Computed values

* Ga2Se5 [C2/m, #12]: HSE06 hybrid DFT calculated least direct gap 2.25 eV, calculated band gap with spin-orbit coupling 1.83 eV
* BaPdS2 [Cmcm]: HSE06 hybrid DFT calculated least direct gap 1.22 eV
* LiAgAl2Te4 [I-4, #82]: HSE06 hybrid DFT calculated least direct gap 2.79 eV, calculated band gap with spin-orbit coupling 2.55 eV, calculated least direct gap with spin-orbit coupling 2.55 eV
* Na3Tl3OsO8 [C2/m, #12]: HSE06 hybrid DFT calculated least direct gap 0.98 eV
* Ge2ON2 [Cc, #9]: HSE06 hybrid DFT calculated least direct gap 3.26 eV, calculated band gap with spin-orbit coupling 3.23 eV
* chalcopyrite AgGaTe2: HSE06 hybrid DFT calculated least direct gap 1.18 eV; vs experiment: band gap = 1.32 eV (chalcopyrite, direct)
* K3Tl2AcO6 [C2/m, #12]: HSE06 hybrid DFT calculated least direct gap 2.36 eV, calculated band gap with spin-orbit coupling 1.88 eV, calculated least direct gap with spin-orbit coupling 2.31 eV
* Pu3O8 [Cmcm, #63]: r2SCAN meta-GGA calculated least direct gap 0.17 eV, calculated band gap with spin-orbit coupling 0.00 eV